DFT results

Formula & Symmetry & Functional & Remark & Result \\
\hline
Cr$_{2}$MnSnN & P4/mmm, No. 123 & r²SCAN & - & shortest Mn–N bond length 2.03 Å; shortest Cr–N bond length 2.07 Å; shortest Cr–Sn bond length 2.90 Å \\
ThCo & Cmcm & PBEsol + SOC & - & T$_{c}$ assuming an effective Coulomb repulsion μ* of 0.10 0.52 K; T$_{c}$ assuming an effective Coulomb repulsion μ* of 0.16 0.00 K \\
Ni (111)/Nb$_{2}$C (01$\bar{1}$2) (anti-CdI2 structure) & - & r²SCAN+rVV10 & this method failed its lab check & work of separation W$_{sep}$ 3.86 J m⁻²; work of adhesion (limited to the metal's work of cohesion) 3.86 J m⁻²; angle of contact 56 deg \\
IrSn2 & Fm-3m & HSE06 & - & elastic stiffness c44 34.28 GPa; VRH Poisson's ratio 0.373; longitudinal wave velocity of the polycrystalline aggregate 4.035 km/s; isotropic aggregate V$_{S}$ 1.816 km/s; Θ$_{D}$ (elastic) 220.1 K \\
Al$_{2}$(TeO$_{3}$)$_{3}$ & P6$_{3}$/m, No. 176 & derived from HSE06, and from the study of self-trapping (r²SCAN+rVV10, with the carrier's self-interaction removed), with any spin-orbit correction & - & computed conduction band minimum relative to the small hole polaron level, with any spin-orbit correction to E$_{g}$ 2.96 eV \\
C$_{2}$H$_{8}$CdN$_{4}$O$_{8}$Re$_{2}$S$_{2}$ & P2$_{1}$/c, No. 14 & r²SCAN+rVV10 & - & E$_{hull}$ 103 meV atom⁻¹; energy of cohesion 4.56 eV/atom; crystallographic density D$_{x}$ 3.83 g/cm³; formation energy per atom including spin-orbit coupling -0.866 eV/atom \\
CrRhIr$_{6}$ & P4/mmm, No. 123 & r²SCAN & - & net magnetic moment μ 0.00 μB/atom \\
PtSi$_{3}$As$_{2}$ & P1, No. 1 & r²SCAN & - & G-modulus 77.7 GPa; Young modulus 191 GPa; ν 0.23; crystallographic density D$_{x}$ 6.39 g/cm³; bulk modulus −V(∂P/∂V) 117 GPa; universal anisotropic index 0.82 \\